According to r2SCAN, Y$_2$PaRu$_2$ intermetallic (space group Fdd2) has an Allen-Dynes logarithmic average frequency ω$_{ln}$ calculated with the r2SCAN functional of 9.3 meV, a defect-free London length λ$_L$ with the r2SCAN functional of 128 nm, an intrinsic coherence length ξ$_0$ of 16 nm, a r2SCAN superconducting gap anisotropy on the Fermi surface of 32 % and a λ⟨ω²⟩ (r2SCAN) of 142 meV².
According to r2SCAN, Zr6GaSn2 (space group P-62m) has a mean Bader effective charge Q$_B$ of Zr of 0.96 e, a mean Bader effective charge Q$_B$ of Ga of -2.08 e and a mean Bader effective charge Q$_B$ of Sn of -1.85 e.
According to r2SCAN, NbTc on top of amorphous Al$_2$O$_3$ (remark: a learned potential made the glass) has a workfunction of the detached gate metal of 3.914 eV and an unrelaxed W$_{sep}$ of 2.706 J/m².
At the r2SCAN+rVV10 level, SrLaO2I (space group Cmcm) shows an electron m* (∥ c) of 0.90 mₑ, an electron effective mass along [100] of 0.93 mₑ and a m$_e$* along b of 9.2 mₑ.
According to r2SCAN, a film of CuZn on InGaP$_2$ (001) has an interfacial energy σ of 0.80 J/m².
According to r2SCAN+SOC, an Y-on-Nb substitution (site 3 of 3) in niobium silicide (Nb$_5$Si$_3$) (space group Fmmm) (1 of 20 replaced) (remark: doubtful: it includes the strain energy of another functional's geometry) has an energy of substitution of 0.85 eV.
At the r2SCAN level, ZnCu$_2$SiTe$_2$Se$_2$ (space group C2) shows a K$_0$ of 63 GPa.
At the r2SCAN level, the (001) surface of Cd2SnSiP4 (space group I-4) (ending in half a plane of CdSn over 2 P) shows a surface energy γ̄ (mean of top and bottom surfaces) of 1.00 J/m², a filled surface-state level above E$_v$ of 0.17 eV, an unoccupied surface-state depth (E$_c$ − E$_{ss}$) of 0.84 eV and a directionally averaged mean tensile surface stress f of 0.7 N/m.
According to r2SCAN with HSE06 band edges, an As antisite on the S site in AlZnAsS (space group R3m) (in the growth environment that most promotes this defect) (remark: further charges may be stable) has a formation energy at the VBM for charge state +1 of 1.65 eV, a formation energy at the VBM for charge state 0 of 0.84 eV and a formation energy at the VBM for charge state -1 of 1.15 eV.
According to r2SCAN with HSE06 band edges, an Al-on-Ge substitution in HgCu$_2$GeSe$_2$S$_2$ (space group C2) (in the growth environment that most promotes this defect) has a formation energy (E$_F$ = E$_g$/2) of 0.67 eV.
According to HSE06, In$_4$Co intermetallic (space group I4/mmm) has a density of states within about 0.2 eV of the Fermi energy of 0.407 states/eV per atom.
According to r2SCAN, BeSr$_2$Si$_2$O$_7$ (space group P-42$_1$m) has a rigidity modulus of 63.1 GPa, a Young's modulus E of 160 GPa, a negative ratio of transverse to axial strain of 0.26, a density of 3.90 g cm⁻³, a hydrostatic bulk modulus of 113 GPa and an A^U of 0.10.
At the r2SCAN level, Hf2Nb4C3As3 (space group C2/c) shows a Hf 5d orbital occupancy per atom of 3.0, a Nb 4d orbital occupancy per atom of 4.1, an occupied Nb 4d band center relative to the Fermi level of -3.46 eV, a C 2p orbital occupancy per atom of 3.2, an occupied C 2p band center relative to the Fermi level of -4.25 eV and an As 4s orbital occupancy per atom of 1.5.
According to r2SCAN, cobalt thorium chloride (CoTh$_6$Cl$_{15}$) (space group Im-3m) has an E$_g$ (r2SCAN, no SOC) of 0.95 eV.
At the r2SCAN level, RbPHS$_3$ (space group C2/m) shows a Rb 4p orbital occupancy per atom of 6.0, a barycentre of the filled part of the Rb 4p band referenced to the valence band edge E$_v$ of -10.02 eV, a P 3p orbital occupancy per atom of 2.9, a H 1s orbital occupancy per atom of 0.6, a barycentre of the filled part of the H 1s band referenced to the valence band edge E$_v$ of -5.84 eV and a S 3p orbital occupancy per atom of 4.7.
According to r2SCAN + spin-orbit coupling, negative charge carriers (e⁻) in barium gallium oxide (BaGa$_4$O$_7$) (space group Pmn2$_1$) has a peak relaxation-time-normalized power factor at 300 K of 2.5 ×10¹⁰ W/(m K² s), a peak relaxation-time-normalized power factor at 600 K of 6.9 ×10¹⁰ W/(m K² s) and a peak relaxation-time-normalized power factor at 900 K of 12 ×10¹⁰ W/(m K² s).
At the r2SCAN level, Sr$_6$PtC$_2$N$_7$ (space group P2$_1$2$_1$2) shows a size of the spin moment per platinum atom with spin-orbit interaction included of 0.26 μB.
At the HSE06 level, nickel palladium boride (NiPdB) (space group P4/mbm) (m/n superlattice, m = 1, n = 1) shows an E$_f$ of -0.14 eV per atom.
According to r2SCAN, ThVB4 (space group Cmmm) has a rigidity modulus of 192 GPa, a Young's modulus E of 442 GPa, a negative ratio of transverse to axial strain of 0.15, a density of 8.19 g cm⁻³, a hydrostatic bulk modulus of 210 GPa and an A^U of 0.18.
At the r2SCAN level, PdAu$_5$Zn$_8$ intermetallic (space group I-4) shows a Pd 4d orbital occupancy per atom of 9.6, an occupied Pd 4d band center relative to the Fermi level of -3.21 eV, an Au 5d orbital occupancy per atom of 9.8, an occupied Au 5d band center relative to the Fermi level of -5.17 eV, a Zn 3d orbital occupancy per atom of 10 and an occupied Zn 3d band center relative to the Fermi level of -7.79 eV.
According to r2SCAN, AgCaAsO$_4$ (space group Cmcm) has a C11 of 147 GPa, a C12 of 51.5 GPa, a C13 of 57.9 GPa, a C22 of 174 GPa, a C23 of 83.1 GPa and a C33 of 169 GPa.
According to r2SCAN, cadmium zinc oxide (CdZnO$_2$) (space group Pmn2$_1$) has a vibrational free energy at 50 K of 52 meV/atom, a vibrational free energy at 100 K of 49 meV/atom, a vibrational free energy at 200 K of 35 meV/atom, a vibrational free energy at 298 K of 12 meV/atom, a vibrational free energy at 600 K of -96 meV/atom and a vibrational free energy at 1000 K of -297 meV/atom.
At the PET-OMat-S (machine-learned potential) level, Mg2ZnAs2 (space group P3m1) shows an atomic volume of 20.5 Å3/atom.
At the r2SCAN+rVV10 with HSE06 band edges level, the fcc Au (111)/trigonal Mg$_4$Ta$_2$O$_9$ (0001) contact (remark: this method failed a lab check: a barrier's change between two metals on one substrate) shows an electron Schottky barrier of 3.52 eV and a hole Schottky barrier of 2.36 eV.